Calculated properties

| Formula | Space group | Method | E above hull [meV per atom] | Cohesive energy (E_coh) [eV per atom] | ρ [g/cm³] | Formation enthalpy with spin-orbit coupling [eV per atom] |
|---|---|---|---|---|---|---|
| ThCrSrN4 | P21/m, no. 11 | r²SCAN | 41 | 5.56 | 6.42 | -1.220 |